According to DFT (r2SCAN), CaPb5 in No. 164 has a magnetic moment of 0.00 μB/formula unit.
At the DFT (PBE) level, WReS2Te2 in No. 6 shows a magnetic moment of 0.00 μB/formula unit.
At the DFT (r2SCAN) level, Cs2ZnTe2 in No. 72 shows a magnetic moment of 0.00 μB/formula unit.
According to r²SCANh, Cd8Zn3PtTe12 in No. 1 has a magnetic moment of 0.00 μB/formula unit.
At the DFT (r2SCAN) level, LiCu2O2 in No. 12 shows a magnetic moment of 0.00 μB/formula unit.
At the hybrid DFT (HSE06) level, elpasolite Cs2NaCeF6 shows a magnetic moment of 1.0 μB/formula unit.
At the RPBE level, PdIrCo3 in No. 10 (remark: another spin order may be lower) shows a magnetic moment of 6.00 μB/formula unit.
At the r²SCAN+rVV10 level, PdSnF6 in R-3 shows a magnetic moment of 0.00 μB/formula unit.